Compound & Space group & Method & Result \\
\hline
LaSc$_{2}$Cu$_{6}$ & P6/mmm & DFT (r2SCAN) & n(Cu 3d) per atom summed over filled states 9.7; DOS-weighted average of E − E$_{F}$ over occupied Cu 3d states -3.22 eV \\
Y$_{2}$PdAg & Fm-3m & DFT (r2SCAN) & n(Y 4d) per atom summed over filled states 2.1; DOS-weighted average of E − E$_{F}$ over occupied Y 4d states -2.08 eV; n(Pd 4d) per atom summed over filled states 9.3; DOS-weighted average of E − E$_{F}$ over occupied Pd 4d states -3.24 eV; n(Ag 4d) per atom summed over filled states 9.7; DOS-weighted average of E − E$_{F}$ over occupied Ag 4d states -5.44 eV \\
roterbärite (BiCuPdSe$_{3}$) & - & DFT (r2SCAN) & n(Bi 6s) per atom summed over filled states 1.9; occupied Bi 6s band center relative to the valence band maximum -10.77 eV; n(Bi 6p) per atom summed over filled states 2.4; n(Cu 3d) per atom summed over filled states 9.7; occupied Cu 3d band center relative to the valence band maximum -2.00 eV; n(Pd 4d) per atom summed over filled states 9.0 \\
Y$_{2}$Pd$_{4}$Al$_{5}$ & Fmmm & DFT (r2SCAN) & n(Y 4d) per atom summed over filled states 2.0; DOS-weighted average of E − E$_{F}$ over occupied Y 4d states -2.21 eV; n(Pd 4d) per atom summed over filled states 9.3; DOS-weighted average of E − E$_{F}$ over occupied Pd 4d states -3.75 eV; n(Al 3p) per atom summed over filled states 2.3; DOS-weighted average of E − E$_{F}$ over occupied Al 3p states -3.24 eV \\
RhIn$_{6}$Bi$_{2}$ & P-62m & r²SCAN+rVV10 & n(Rh 4d) per atom summed over filled states 8.5; DOS-weighted average of E − E$_{F}$ over occupied Rh 4d states -2.47 eV; n(In 5s) per atom summed over filled states 1.3; DOS-weighted average of E − E$_{F}$ over occupied In 5s states -4.94 eV; n(In 5p) per atom summed over filled states 1.7; n(Bi 6s) per atom summed over filled states 1.7 \\
LuSF & R-3m & DFT (r2SCAN) & n(Lu 5d) per atom summed over filled states 1.5; occupied Lu 5d band center relative to the valence band maximum -4.08 eV; n(Lu 4f) per atom summed over filled states 14; occupied Lu 4f band center relative to the valence band maximum -3.74 eV; n(S 3p) per atom summed over filled states 4.8; occupied S 3p band center relative to the valence band maximum -1.87 eV \\
C10H28Cl4P4Si & P-1 & r²SCAN+rVV10 & n(Si 3p) per atom summed over filled states 2.2; n(C 2p) per atom summed over filled states 3.6; occupied C 2p band center relative to the valence band maximum -4.79 eV; n(P 3p) per atom summed over filled states 2.9; n(H 1s) per atom summed over filled states 0.6; occupied H 1s band center relative to the valence band maximum -4.95 eV \\
CeTcMnSi$_{2}$ & I-4m2 & DFT (r2SCAN) & n(Mn 3d) per atom summed over filled states 5.7; DOS-weighted average of E − E$_{F}$ over occupied Mn 3d states -2.59 eV; n(Si 3p) per atom summed over filled states 2.9; DOS-weighted average of E − E$_{F}$ over occupied Si 3p states -3.07 eV \\